Simulation summary

Within r2SCAN+rVV10, ordered PbTe0.8Se0.2 (R-3m) is found to have a volume of 33 Å³ per atom.

NaCl-type scandium phosphide (at 8 GPa) was studied in PBE, where its density of states within about 0.2 eV of the Fermi level equals 0.129 states/eV per atom, its Drude plasma energy (mean over directions) equals 3.357 eV and its resistivity times mean free path, ρλ (mean over directions) equals 33.65 10⁻¹⁶ Ω m².

Within rev-vdW-DF2, As2Te3 (arsenic telluride) (Cc) is found to have a density of 5.95 g/cm³, an energy above competing phases of 63 meV/atom and a states at Fermi level of 0.02 per eV per atom. When As2Te3 (monoclinic, C2/m) is measured, the density is 6.25 g/cm³.

Within r2SCAN+rVV10, Ag2TmSbS4 (C2) is found to have a density of 6.07 g/cm³ and an energy above competing phases of 37 meV/atom.